Calculated properties

We ran DFT (r2SCAN) on InIr4SnZn2 (space group P4/mmm, no. 123) and found that its g(E_F) is 0.16 per eV per atom. We ran DFT (r2SCAN) on Ag8Zn (space group I4/mmm, no. 139) and found that its g(E_F) is 0.27 per eV per atom. When AgB2Ca2Rh5 (space group P4/mbm, no. 127) is calculated with DFT (r2SCAN), the g(E_F) is 0.40 per eV per atom. We ran DFT (r2SCAN) on Co5Pt (space group P4/mmm, no. 123) and found that its g(E_F) is 0.77 per eV per atom. When Mg6ScZr (space group P4/mmm, no. 123) is calculated with DFT (r2SCAN), the g(E_F) is 0.26 per eV per atom. When CeI8RbTl2 (space group P-1, no. 2) is calculated with r²SCAN+rVV10, the g(E_F) is 0.34 per eV per atom. We ran DFT (r2SCAN) on Pt2S2Y7 (space group Imm2, no. 44) and found that its g(E_F) is 0.71 per eV per atom. When CrRh2Ru (space group Pmm2, no. 25) is calculated with DFT (r2SCAN), the g(E_F) is 0.82 per eV per atom.